Calculations on the cubic LaH2(111)/orthorhombic VB(001) interface with r2SCAN+rVV10 yield an interfacial work of separation of 2.27 J/m^2, a shortest interfacial contact distance of 1.80 Å and a contact potential Vc of -1.45 eV.